First-principles data

crystal	symmetry	case	theory	remark	result	experiment
Al<sub>3</sub>In<sub>4</sub>P<sub>7</sub>	Imm2	bands: hse06, direction: fastest, kelvin: 300, field: 100, length: 50	ensemble Monte Carlo (on r2SCAN's valleys corrected by HSE06)	-	Monte Carlo electron mobility along the field 360 cm²/Vs	-
SrNiRuGe2	I-4m2	+1.5% biaxial strain in the (001) plane	PBEsol	-	lowest optical phonon frequency at Γ (imaginary shown as negative) 129.9 1/cm	-
Au<sub>4</sub>LaSi<sub>2</sub>	Cmmm	La 3d5/2	HSE06	-	core-level binding energy referenced to the Fermi level 826.82 eV	-
Ca<sub>2</sub>CuO<sub>6</sub>W	P2<sub>1</sub>/c	-	r2SCAN shifted to the HSE06 gap	-	refractive index n (λ → ∞) 2.14; ion-clamped dielectric constant 4.60; n at 589 nm 2.23; long-wavelength refractive-index anisotropy 0.048; double refraction for 589 nm light 0.064; Abbe value 16	-
Ba<sub>2</sub>Cr<sub>2</sub>O<sub>13</sub>Ti<sub>4</sub>	C2/m	-	r2SCAN+U	-	elastic constant C<sub>11</sub> 172 GPa; elastic constant C<sub>12</sub> 98.4 GPa; elastic constant C<sub>13</sub> 86.8 GPa; elastic constant C<sub>22</sub> 328 GPa; elastic constant C<sub>23</sub> 97.5 GPa; elastic constant C<sub>33</sub> 264 GPa	-
Ca4GeS5	I4	-	r2SCAN shifted to the HSE06 gap	-	n<sub>o</sub>(589 nm) 2.54; refractive index n<sub>c</sub> at 589 nm 2.57	-
La2Ga2Te	R-3m	-	r2SCAN+rVV10	-	ρλ along the worst axis 54.3 ×10⁻¹⁶ Ω m²	-
Cu3Au-type InPt<sub>3</sub>	-	-	r²SCAN	-	largest phonon frequency in the Brillouin zone 187 1/cm; phonon band centre 113 1/cm; T<sub>D</sub> derived from the average phonon frequency 218 K; width of the largest phonon bandgap 0 1/cm; zero-point energy correction 21.1 meV/atom; heat capacity per unit mass at constant volume and 298 K 0.139 J/g·K	Debye temperature = 272 K (Cu3Au type, calorimetric, extrapolated to 0 K)
CaGa<sub>3</sub>Mg	I-4m2	-	HSE06	-	E<sub>f</sub> -0.40 eV per atom	-
MgCuAs	P4/nmm	holes	HSE06 + SOC	-	peak relaxation-time-normalized power factor at 300 K 12 ×10¹⁰ W/(m K² s); peak relaxation-time-normalized power factor at 600 K 30 ×10¹⁰ W/(m K² s); peak relaxation-time-normalized power factor at 900 K 50 ×10¹⁰ W/(m K² s)	-
B<sub>4</sub>Co<sub>5</sub>Sc<sub>2</sub>	Fmmm	-	r²SCAN	metallic, and in good metals electrons carry most of the heat	B/G ratio 1.75; longitudinal elastic wave velocity (v<sub>l</sub>) 7.74 km s⁻¹; transverse sound velocity 4.40 km s⁻¹; mean acoustic wave velocity 4.89 km s⁻¹; Debye temperature T<sub>D</sub> 669 K; minimum lattice thermal conductivity κ<sub>min</sub> 1.9 W m-1 K-1	-
Se<sub>3</sub>Y<sub>2</sub>	C2/m	-	HSE06	-	lowest optical phonon frequency at Γ (imaginary shown as negative) 75.78 1/cm	-
H<sub>4</sub>Si<sub>3</sub>	I-42d	-	r²SCAN	-	calculated density 1.35 g/cm3; formation energy ΔE<sub>cp</sub> relative to the most competing phases 58 meV/atom; E<sub>coh</sub> per atom 3.28 eV per atom	-
GeMoO<sub>5</sub>Sr	C2/c	neutral V<sub>O</sub> center (site 1 of 3), 32-site supercell	PBEsol+DMFT	-	largest persistent d-electron local moment in the paramagnet 2.754 μB; maximum equal-time d-shell moment 2.951 μB	-
Pd<sub>4</sub>Pt<sub>3</sub>V<sub>2</sub>	C2/m	-	r²SCAN	-	cell volume per atom 14.6 Å³/atom	-
BaRhGa2	Cmcm	-	r²SCAN	-	hyperbolic window width 0.00 eV; ⟨ε<sub>2</sub>^inter⟩ (800–2500 nm) 36	-
Si2(CN2)N2	Aea2	interstitial N	r2SCAN with HSE06 band edges	-	transition level ε(2-/3-) measured from the VBM 4.70 eV; transition level ε(2-/3-) measured down from the CBM 1.07 eV	-
Fm-3m LiF(100) on P4/nmm AgLaOS(102)	-	-	r2SCAN+rVV10 with HSE06 band edges	-	valence-band edge of LiF above that of AgLaOS -4.61 eV; conduction-band edge of LiF above that of AgLaOS 4.85 eV	-
CrMn<sub>5</sub>O<sub>8</sub>	C2/m	temperature: 300, mass of: O, mass: 55.0	Boltzmann equation in r2SCAN, with O's mass set to 55	without scattering by spins	average lattice thermal conductivity at 300 K (BTE, r2SCAN) with the atomic mass of one element changed 8.60 W m-1 K-1; maximum directional κ<sub>L</sub> at 300 K from the r2SCAN phonon Boltzmann transport equation with one element's mass modified 9.67 W m-1 K-1; lattice thermal conductivity along the least conductive direction at 300 K (BTE, r2SCAN, one element's atomic mass modified) 7.38 W m-1 K-1; ratio of κ<sub>ph</sub> along the most conductive direction to that along the least conductive at 300 K with one element assigned a different mass (Boltzmann transport, r²SCAN meta-GGA) 1.31; κ<sub>lat</sub> (avg., isotopically pure, 300 K, r2SCAN-BTE, mass of one element modified) 8.61 W m-1 K-1; a-axis lattice thermal conductivity κ<sub>lat</sub> at 300 K with mass substitution on one element (r2SCAN, phonon BTE) 8.56 W m-1 K-1	-
CoNbSn(1 1 1) slab	F-43m	treated as non-magnetic	r²SCAN	may be polar	surface energy γ 2.17 J m⁻²	-
CaPtSi<sub>2</sub>Zn	I-4m2	-	r²SCAN	-	unscreened free-electron (Drude) plasma energy 5.08 eV; lowest plasmon excitation energy 15.87 eV; solar absorptance α<sub>s</sub> (opaque) 46 %; VLT (10 nm film) 35 %; hyperbolic window width 0.00 eV; ⟨ε<sub>2</sub>^inter⟩ (800–2500 nm) 22	-
Li<sub>2</sub>O<sub>7</sub>W<sub>2</sub>	P-1	V<sub>Li</sub> center, 2i site at (0.31, 0.24, 0.4), under the growth conditions most favorable for the defect	r2SCAN with HSE06 band edges	-	defect formation energy at mid-gap 1.03 eV	-
Cu<sub>2</sub>Se<sub>5</sub>Sr<sub>2</sub>Th	C2/m	-	r2SCAN+rVV10 shifted to the HSE06 gap	-	theoretical absorption onset relative to the band gap 0.20 eV; lowest photon energy with direct absorption coefficient α<sub>dir</sub> ≥ 10 μm⁻¹ 2.99 eV; α at 589 nm (direct transitions only) 3.1 per μm; ideal solar conversion efficiency of a 0.5 micron thick PV cell without phonon-assisted absorption 23.8 %	-
BiPSr<sub>3</sub>	Pnma	-	r2SCAN+rVV10	-	elastic constant C<sub>11</sub> 61.4 GPa; elastic constant C<sub>12</sub> 21.5 GPa; elastic constant C<sub>13</sub> 28.3 GPa; elastic constant C<sub>22</sub> 59.4 GPa; elastic constant C<sub>23</sub> 21.8 GPa; elastic constant C<sub>33</sub> 49.1 GPa	-
Ca<sub>2</sub>HfN<sub>4</sub>Sn	P2/m	-	r²SCAN	-	ion-clamped dielectric constant 7.31; ionic dielectric constant 37.7; refractive index n 2.70; birefringence Δn 0.308; reflectivity below the band gap 0.211; α<sub>el</sub> 16.9 Å³ per formula unit	-
Y5Ge6	Cmmm	-	r²SCAN	-	ρλ along the worst axis 57.8 ×10⁻¹⁶ Ω m²	-
Cu<sub>2</sub>MgSe<sub>4</sub>Si	I-42m	-	PBEsol	-	elastic stiffness constant C<sub>13</sub> 56.72 GPa; elastic stiffness constant C<sub>33</sub> 82.55 GPa; elastic stiffness constant C<sub>44</sub> 33.11 GPa; VRH Poisson's ratio 0.342; longitudinal wave speed c<sub>L</sub> in a polycrystal 4.588 km s⁻¹; transverse elastic wave velocity in the polycrystal 2.249 km s⁻¹	-
SrPd4SbP2	P4/mmm	-	r²SCAN	-	occupation n_4d per Pd atom 9.3; centre of gravity of the occupied Pd 4d states with respect to the Fermi energy -3.39 eV; occupation n_5s per Sb atom 1.6; centre of gravity of the occupied Sb 5s states with respect to the Fermi energy -10.27 eV; occupation n_5p per Sb atom 3.4; centre of gravity of the occupied Sb 5p states with respect to the Fermi energy -4.21 eV	-
CaF<sub>6</sub>He<sub>2</sub>Zr	Fm-3m	neutral V<sub>Zr</sub> center, 40-site supercell	r²SCAN	-	total spin moment per cell 4 μB	-
ordered AlP<sub>0.4</sub>Sb<sub>0.6</sub>(11-20) slab	R3m	8.3 Å thick	HSE06	-	E<sub>vac</sub> − E<sub>VBM</sub> 5.52 eV	-
CaInMg<sub>2</sub>	Pmmn	-	r²SCAN	-	Bader volume averaged over Ca sites 16.7 Å3; Bader volume averaged over Mg sites 15.2 Å3; Bader volume averaged over In sites 58.6 Å3	-
hP12-B<sub>2</sub>W	P6<sub>3</sub>/mmc	-	r2SCAN + SOC	The undoped crystal's own electrons and holes change the coefficient by 10 μV/K or more up to 10²¹ per cm³ at 300 K, up to 10²¹ at 600 K and up to 10²¹ at 900 K, and the second set's often at heavier doping and lower temperature too. Those values, of which some even have their sign reversed, hang on the overlap, and on giving electrons and holes the same relaxation time. r2SCAN can close a real gap	intrinsic σ/τ at 300 K 630 ×10¹⁸ per Ω m s; intrinsic σ/τ at 600 K 640 ×10¹⁸ per Ω m s; intrinsic σ/τ at 900 K 640 ×10¹⁸ per Ω m s	-